Calculated properties

HfPt9Ga2 in P4/mmm
functional: DFT (r2SCAN)
bulk modulus B0: 239 GPa

Ba2MnRuO6 in C2/m
functional: DFT (r2SCAN)
bulk modulus B0: 119 GPa

orthorhombic intermetallic Ta2WMo3 in Amm2, #38
functional: DFT (PBEsol)
bulk modulus B0: 263 GPa

tetragonal intermetallic Pt4AuCu in P4/mmm, #123
functional: PET-MAD-S 1.6 (machine-learned potential)
bulk modulus B0: 199 GPa

Li2Ni19Si6O32 in C2/m
functional: DFT (r2SCAN)
bulk modulus B0: 208 GPa

orthorhombic scandium rhodium germanide (ScRhGe) in Pnma, #62
functional: DFT (r2SCAN)
bulk modulus B0: 147 GPa

triclinic iridium vanadium sulfide (IrV2S6) in P-1, #2
functional: r²SCAN+rVV10
bulk modulus B0: 44 GPa

orthorhombic niobium silicide (NbSi) in Cmcm, #63
functional: DFT (r2SCAN)
bulk modulus B0: 196 GPa

cubic gold thallium titanium sulfide (Au3TlTiS4) in P-43m, #215
functional: DFT (PBEsol)
bulk modulus B0: 56 GPa

monoclinic intermetallic FePt3Zn in C2/c, #15
functional: DFT (r2SCAN)
bulk modulus B0: 212 GPa

orthorhombic strontium chromium oxide (Sr9Cr5O18) in Cmc2_1, #36
functional: r²SCAN+U
bulk modulus B0: 117 GPa

monoclinic strontium cobalt oxide (SrCo4O8) in C2/m, #12
functional: r²SCAN+U
bulk modulus B0: 102 GPa